Simulation summary

crystal	symmetry	system	functional	result	observed
LiRh2Sb	Fm-3m	element: Sb	PBEsol, harmonic	ratio of upper to lower edge frequency of the lowest phonon band gap (PBEsol, 1 if no gap) 1.82; phonon zero-point energy (ZPE) with the PBEsol functional 40.2 meV per atom; S_vib (298 K, PBEsol) 114.8 J/(mol K); harmonic Cv(298 K) from PBEsol 89.6 J/(mol K); average Sb vibrational frequency (PBEsol) 164 cm-1; single-axis r.m.s. vibration amplitude of antimony at 298 K calculated with the PBEsol functional 0.063 Å	-
GdPt4Hg	F-43m	-	PBEsol, harmonic	ratio of upper to lower edge frequency of the lowest phonon band gap (PBEsol, 1 if no gap) 1.18; phonon zero-point energy (ZPE) with the PBEsol functional 19.7 meV per atom; S_vib (298 K, PBEsol) 272.4 J/(mol K); harmonic Cv(298 K) from PBEsol 145.8 J/(mol K)	-
CsTaB2O6	Pmn21	-	PBEsol, harmonic	ratio of upper to lower edge frequency of the lowest phonon band gap (PBEsol, 1 if no gap) 1.31; phonon zero-point energy (ZPE) with the PBEsol functional 91.4 meV per atom; S_vib (298 K, PBEsol) 212 J/(mol K)	-
SrRh2B2	I4/mmm	-	PBEsol, harmonic	ratio of upper to lower edge frequency of the lowest phonon band gap (PBEsol, 1 if no gap) 1.39; phonon zero-point energy (ZPE) with the PBEsol functional 55.8 meV per atom; S_vib (298 K, PBEsol) 120.0 J/(mol K)	-
WGe2	Pnma	element: Ge	PBEsol, harmonic	ratio of upper to lower edge frequency of the lowest phonon band gap (PBEsol, 1 if no gap) 1; phonon zero-point energy (ZPE) with the PBEsol functional 34.9 meV per atom; S_vib (298 K, PBEsol) 89.1 J/(mol K); average Ge vibrational frequency (PBEsol) 203 cm-1; PBEsol ⟨F⟩ of Ge 189 N/m; single-axis r.m.s. vibration amplitude of germanium at 0 K calculated with the PBEsol functional 0.0357 Å	-
NbBeB	P-6m2	-	PBEsol, harmonic	ratio of upper to lower edge frequency of the lowest phonon band gap (PBEsol, 1 if no gap) 1.46; phonon zero-point energy (ZPE) with the PBEsol functional 91.1 meV per atom; S_vib (298 K, PBEsol) 36.9 J/(mol K)	-
Heusler YMgZn2	-	-	PBEsol, harmonic	ratio of upper to lower edge frequency of the lowest phonon band gap (PBEsol, 1 if no gap) 1.15; phonon zero-point energy (ZPE) with the PBEsol functional 28.0 meV per atom; S_vib (298 K, PBEsol) 142.8 J/(mol K)	-
Li2IrGe	F-43m	-	PBEsol, harmonic	ratio of upper to lower edge frequency of the lowest phonon band gap (PBEsol, 1 if no gap) 1.29; phonon zero-point energy (ZPE) with the PBEsol functional 48.4 meV per atom; S_vib (298 K, PBEsol) 106.4 J/(mol K)	-
Cs2KNaTe2	Cmcm	element: Cs	PBEsol, harmonic	ratio of upper to lower edge frequency of the lowest phonon band gap (PBEsol, 1 if no gap) 1.43; phonon zero-point energy (ZPE) with the PBEsol functional 14.3 meV per atom; S_vib (298 K, PBEsol) 322.2 J/(mol K); average Cs vibrational frequency (PBEsol) 49 cm-1; PBEsol ⟨F⟩ of Cs 22 N/m; single-axis r.m.s. vibration amplitude of cesium at 0 K calculated with the PBEsol functional 0.0543 Å	-
PaOsSn	P-62m	element: Sn	PBEsol, harmonic	ratio of upper to lower edge frequency of the lowest phonon band gap (PBEsol, 1 if no gap) 1; phonon zero-point energy (ZPE) with the PBEsol functional 22.4 meV per atom; S_vib (298 K, PBEsol) 123.3 J/(mol K); average Sn vibrational frequency (PBEsol) 157 cm-1; PBEsol ⟨F⟩ of Sn 184 N/m; single-axis r.m.s. vibration amplitude of tin at 0 K calculated with the PBEsol functional 0.0325 Å	-
TiPd3Zn2H	P4/mmm	-	PBEsol, harmonic	ratio of upper to lower edge frequency of the lowest phonon band gap (PBEsol, 1 if no gap) 2.11; phonon zero-point energy (ZPE) with the PBEsol functional 49.9 meV per atom; S_vib (298 K, PBEsol) 205.8 J/(mol K)	-
boron trioxide (B2O3)	I213	-	PBEsol, harmonic	ratio of upper to lower edge frequency of the lowest phonon band gap (PBEsol, 1 if no gap) 2.19; phonon zero-point energy (ZPE) with the PBEsol functional 129.0 meV per atom; S_vib (298 K, PBEsol) 75.0 J/(mol K); harmonic Cv(298 K) from PBEsol 63.5 J/(mol K)	B2O3 (amorphous): heat capacity 62.969 J/(mol K) (298 K); B2O3 (α (hexagonal), P3121): standard entropy 53.97 J/(mol K) (single crystal)